Compound & Space group & Method & Result \\
\hline
orthorhombic Sn2Ti & Fddd & r2SCAN meta-GGA & volume of the conventional unit cell (48 atoms) 1076 Å³ \\
ScNbN2O & Cmmm & DFT (PBE) & volume of the conventional unit cell 330.1 Å³; number of atoms in the cell 20; volume per atom 16.51 Å³ \\
MnRh2As & Immm & r2SCAN meta-GGA & volume of the conventional unit cell 113.0 Å³; number of formula units Z 2; volume per atom 14.13 Å³ \\
rhombohedral ZnCdSeTe & R3m & Stillinger-Weber (force field) & volume of the conventional unit cell (hexagonal axes) 334.0 Å³; number of formula units Z 3 \\
orthorhombic Pt2Ti2Mg & Immm & revTPSS & volume of the conventional unit cell 166.4 Å³; number of atoms in the cell 10 \\
orthorhombic NaCoO2 (sodium cobalt oxide) & Pna21 & r²SCAN+U & volume of the conventional unit cell (Z = 4) 201.4 Å³ \\
trigonal GaB5N5P & P3m1 & GFN1-xTB (tight binding) & volume of the conventional unit cell 94.23 Å³; number of atoms in the cell 12 \\
monoclinic Zn(C2H3O2)2·2H2O & C2/c & r²SCAN+rVV10 & volume of the conventional unit cell (84 atoms) 721.6 Å³ \\
corundum-type diindium trioxide & R-3c & DFT (PBEsol) & volume of the conventional unit cell (hexagonal axes) 381.3 Å³; number of atoms in the cell 30; volume per atom 12.71 Å³ \\
tetragonal GaCuZr4 & I422 & r2SCAN meta-GGA & volume of the conventional unit cell (Z = 2) 235.4 Å³ \\
spinel cadmium aluminum oxide & - & SCAN+rVV10 & volume of the conventional unit cell 584.1 Å³; number of formula units Z 8 \\
TiVO3 & R3c & HSE06 hybrid DFT & volume of the conventional unit cell (hexagonal axes, 30 atoms) 308.4 Å³ \\
ScSe5 & Cmcm & r²SCAN+D3(BJ) & volume of the conventional unit cell (Z = 4) 617.2 Å³ \\
monoclinic ZnCu11 & P2/m & r2SCAN meta-GGA & volume of the conventional unit cell (Z = 1) 139.1 Å³ \\
Sn3STe2 & I4/mmm & PET-OMat-S (machine-learned potential) & volume of the conventional unit cell (Z = 2) 363.7 Å³; volume per atom 30.30 Å³ \\
ZnNbN & P3m1 & r2SCAN meta-GGA & volume of the conventional unit cell 153.1 Å³; number of formula units Z 4; volume per atom 12.76 Å³ \\
tetragonal PtRh2Mo3 & P4/mmm & r²SCAN+SOC & volume of the conventional unit cell (6 atoms) 88.21 Å³ \\
tetragonal Mn4CsAs3 & P4/mmm & r²SCAN+rVV10 & volume of the conventional unit cell (Z = 1) 185.2 Å³ \\
LiAgBiAsO6 & R3 & SevenNet-0 (machine-learned potential) & volume of the conventional unit cell (hexagonal axes, 30 atoms) 407.7 Å³ \\
orthorhombic CsNbO3 (cesium metaniobate) & Pbcm & r2SCAN meta-GGA & volume of the conventional unit cell 420.0 Å³; number of atoms in the cell 20 \\
monoclinic Zn4SeS2Te & Cm & PET-MAD-S 1.6 (machine-learned potential) & volume of the conventional unit cell 360.7 Å³; number of formula units Z 2 \\
LaGaGe & P6/mmm & r2SCAN meta-GGA & volume of the conventional unit cell (Z = 2) 142.0 Å³ \\
monoclinic GaCdCuS3 & Cm & r2SCAN meta-GGA & volume of the conventional unit cell 247.9 Å³; number of formula units Z 2 \\
monoclinic AlScCu2O4 & P2/m & SevenNet-l3i5+D3(BJ) (machine-learned potential) & volume of the conventional unit cell 90.50 Å³; number of atoms in the cell 8 \\
tetragonal ordered Mg0.5Zn0.5Sn & P4/mmm & r2SCAN meta-GGA & volume of the conventional unit cell 88.72 Å³; number of atoms in the cell 4; volume per atom 22.18 Å³ \\
tetragonal PbRu2La2Si & P4mm & DFT (PBEsol) & volume of the conventional unit cell 137.6 Å³; number of atoms in the cell 6 \\
monoclinic CrTa5 & C2/m & r2SCAN meta-GGA & volume of the conventional unit cell 204.0 Å³; number of formula units Z 2 \\
orthorhombic ordered Zr0.5Ti0.5N & Pmmn & MACE-MPA-0 (machine-learned potential) & volume of the conventional unit cell 88.02 Å³; number of atoms in the cell 8; volume per atom 11.00 Å³ \\
Rb4TeSSe4 & Cm & MACE-MPA-0 (machine-learned potential) & volume of the conventional unit cell 740.8 Å³; number of atoms in the cell 20 \\
monoclinic RuGd2LiO6 & P21/c & r2SCAN meta-GGA & volume of the conventional unit cell 230.4 Å³; number of atoms in the cell 20 \\
hexagonal Ag4Mg6Ba & P-6m2 & r2SCAN meta-GGA & volume of the conventional unit cell (Z = 1) 249.7 Å³ \\
rhombohedral Pd2Te3 & R-3m & r2SCAN meta-GGA & volume of the conventional unit cell (hexagonal axes, Z = 6) 725.1 Å³; volume per atom 24.17 Å³ \\